Simulation summary

Task: estimate the PBEsol+DMFT result for T′-La2CuO4 (I4/mmm) ((001) plane strained biaxially by -1%).
Answer: electronic specific-heat coefficient γ 2.821 mJ/(mol K²)